DFT results

Sc3BiSe4TeS (Cm) by B3LYP (remark: doubtful: it includes the strain energy of another functional's geometry) => enthalpy of mixing ΔH_mix from the C2/m end members Bi4Se4TeS and Sc4Se4TeS 8.252 meV atom⁻¹